First-principles data

Nb4Au (Fmmm)
functional: DFT (r2SCAN)
colour CIELAB (L*): 81
colour CIELAB (a*): 3
colour CIELAB (b*): 2
colour CIELAB (C*): 4

Sc5Ni4Au (P4/mmm)
functional: DFT (r2SCAN)
colour CIELAB (L*): 64
colour CIELAB (a*): 5
colour CIELAB (b*): -2
colour CIELAB (C*): 6